Ca2Ir2Ge2B (C2/m)
functional: DFT (r2SCAN)
ΔHf: -0.8 eV/atom

Ba8Pd2In3 (C2/m)
functional: DFT (r2SCAN)
ΔHf: -0.4 eV/atom

Rb2CeAcSe4 (P2/m)
functional: r²SCAN+rVV10
ΔHf: -2.0 eV/atom

Hf2Ni3Si4 (P-3m1)
functional: RPA@r²SCAN
ΔHf: -0.3 eV/atom

C15H11Cl2NO2 (P-1)
functional: r²SCAN+rVV10
ΔHf: -0.2 eV/atom

GaAl2BP4 (Pmm2)
functional: r²SCAN+rVV10
ΔHf: -0.5 eV/atom

ZrPd2Zn3 (P4mm)
functional: rVV10
remark: doubtful: it includes the strain energy of another functional's geometry
ΔHf: -0.4 eV/atom

BeCu2GeSe2S2 (C2)
functional: DFT (r2SCAN)
ΔHf: -0.5 eV/atom

SnGe17As2 (R3m)
functional: r²SCAN+rVV10
ΔHf: 0.0 eV/atom

CsRbK4Br6 (C2/m)
functional: r²SCAN+rVV10
remark: doubtful: it includes the strain energy of another functional's geometry
ΔHf: -2.1 eV/atom

TiNb2Pt (Ama2)
functional: hybrid DFT (HSE06)
ΔHf: -0.6 eV/atom

Fr2KLaI6 (Fm-3m)
functional: SCAN+rVV10
ΔHf: -1.9 eV/atom

NbAsSe5 (P2_1/m)
functional: r²SCAN+rVV10
ΔHf: -0.5 eV/atom

Cd2SnAs2 (P-3m1)
functional: r²SCAN+rVV10
ΔHf: -0.1 eV/atom

hexagonal HfB2
functional: PBE0
ΔHf: -1.1 eV/atom
experiment: formation enthalpy = -336.6 kJ/mol (hexagonal, 298 K)

YTe2Se (Cmcm)
functional: r²SCAN+rVV10
ΔHf: -1.2 eV/atom

GaAl2MoTe6 (P1)
functional: r²SCAN+rVV10
ΔHf: -0.4 eV/atom

Cd3MgO (Pm-3m)
functional: hybrid DFT (HSE06)
ΔHf: -0.1 eV/atom

Ba2PdCu (R3m)
functional: hybrid DFT (HSE06)
ΔHf: -0.4 eV/atom

BaCaCu (P4/nmm)
functional: vdW-DF-cx
remark: doubtful: it includes the strain energy of another functional's geometry
ΔHf: 0.0 eV/atom

AuIn2Sn (I-4m2)
functional: DFT (LDA)
ΔHf: 0.0 eV/atom

Ni4AlGe3 (R3)
functional: DFT (r2SCAN)
ΔHf: -0.2 eV/atom

NaCl-type NaI
functional: r²SCAN+rVV10
ΔHf: -1.5 eV/atom
experiment: formation enthalpy = -69 kcal/mol, or -1.5 eV/atom (rock salt)

Cd4ZnSeTe4 (R3m)
functional: mBEEF
remark: doubtful: it includes the strain energy of another functional's geometry
ΔHf: -0.6 eV/atom